When La2Cu2PbSn [P-6m2] is calculated with r2SCAN, the conventional cell volume (Z = 1) is 153.0 Å³.
When Sc3CoC4 [Immm] is calculated with LDA, the conventional cell volume is 168.5 Å³, the number of formula units Z is 2 and the volume per atom is 10.53 Å³.
We ran SevenNet-l3i5 (machine-learned potential) on Y2C electride and found that its conventional cell volume (hexagonal axes) is 208.2 Å³, its number of atoms in the cell is 9 and its volume per atom is 23.13 Å³.
We ran r2SCAN on MgAu2Ga [P63/mmc] and found that its conventional cell volume is 144.7 Å³ and its number of atoms in the cell is 8.
We ran rSCAN on ordered Ge0.5SiSn0.5C [Cm] and found that its conventional cell volume is 182.4 Å³ and its number of atoms in the cell is 12.
We ran PBEsol on NiMn [P4/mmm] and found that its conventional cell volume (2 atoms) is 21.91 Å³.
We ran MS-PBEl on ScInCr2O8 [P-3m1] and found that its conventional cell volume (12 atoms) is 207.2 Å³.
When Zr4RuTe4 [I4/m] is calculated with r2SCAN, the conventional cell volume is 444.6 Å³ and the number of atoms in the cell is 18.
We ran GFN1-xTB (tight binding) on Mo3SnS4Se4 [Pmm2] (remark: doubtful: it relaxed to a cell whose proportions differ from the given one's by over 8%) and found that its conventional cell volume (Z = 1) is 229.6 Å³ and its volume per atom is 19.13 Å³.
When HfTiP [P-62m] is calculated with r2SCAN, the conventional cell volume is 143.9 Å³ and the number of atoms in the cell is 9.
We ran optPBE-vdW on PrNiO2 [P4/mmm] and found that its conventional cell volume is 50.65 Å³ and its number of atoms in the cell is 4.
We ran r²SCAN+U on KCo3O6 [C2] and found that its conventional cell volume (Z = 2) is 260.0 Å³ and its volume per atom is 13.00 Å³.
When wurtz-stannite Ag2CdSiS4 is calculated with HSE06, the conventional cell volume (Z = 2) is 360.2 Å³.
When Y4MgRu3 [P4/mmm] is calculated with r2SCAN, the conventional cell volume is 168.0 Å³, the number of formula units Z is 1 and the volume per atom is 21.00 Å³.
We ran GFN1-xTB (tight binding) on TiO2 [P63/mmc] and found that its conventional cell volume (Z = 4) is 254.3 Å³.
When Y3PSb2 [Fmmm] is calculated with HSE06, the conventional cell volume (24 atoms) is 655.9 Å³.
We ran r2SCAN on ScInO3 [R-3] and found that its conventional cell volume (hexagonal axes) is 366.3 Å³ and its number of formula units Z is 6.
We ran PBEsol on FeMo [Pm-3m] and found that its conventional cell volume is 26.11 Å³ and its number of atoms in the cell is 2.
When Hf5AgSn3 [P63/mcm] is calculated with r²SCAN+rVV10, the conventional cell volume is 373.7 Å³ and the number of atoms in the cell is 18.
When ZnAlGeN3 [C222] is calculated with r2SCAN, the conventional cell volume is 263.5 Å³ and the number of atoms in the cell is 24.
When Ti2MnRh2CuGa2 [P-4m2] is calculated with PBEsol, the conventional cell volume is 106.0 Å³, the number of formula units Z is 1 and the volume per atom is 13.25 Å³.
We ran PBE on Mo [Im-3m] and found that its conventional cell volume (2 atoms) is 31.61 Å³ and its volume per atom is 15.81 Å³.
We ran PET-OMat-S (machine-learned potential) on CoPdGe2 [Pmn21] and found that its conventional cell volume (Z = 2) is 119.4 Å³.
We ran r²SCAN+rVV10 on Ag2CdSiTe3Se [P1] and found that its conventional cell volume (8 atoms) is 235.7 Å³ and its volume per atom is 29.46 Å³.
We ran OFR2 on ZrAgGe2 [P4/nmm] and found that its conventional cell volume is 141.4 Å³ and its number of formula units Z is 2.
We ran MACE-MPA-0 (machine-learned potential) on HgIn2S4 [Fd-3m] and found that its conventional cell volume is 1342 Å³ and its number of atoms in the cell is 56.
We ran PET-OMAD-S+D3(BJ) (machine-learned potential) on Cs2TlRhCl6 [Fm-3m] and found that its conventional cell volume is 1110 Å³, its number of atoms in the cell is 40 and its volume per atom is 27.76 Å³.
When CaBi2NiO6 [P21/c] is calculated with r²SCAN+U, the conventional cell volume (20 atoms) is 260.0 Å³.
We ran Stillinger-Weber (force field) on ordered Zn0.25Hg0.75Te [P-43m] and found that its conventional cell volume is 258.5 Å³, its number of atoms in the cell is 8 and its volume per atom is 32.31 Å³.
When TlCl [Pm-3m] is calculated with optB88-vdW, the conventional cell volume (2 atoms) is 56.66 Å³ and the volume per atom is 28.33 Å³.
We ran rev-vdW-DF2 on InAlSe2 [C2/c] and found that its conventional cell volume is 425.2 Å³, its number of formula units Z is 4 and its volume per atom is 26.58 Å³.
We ran PBE on La2AlLuO6 [P3m1] and found that its conventional cell volume is 142.1 Å³ and its number of formula units Z is 1.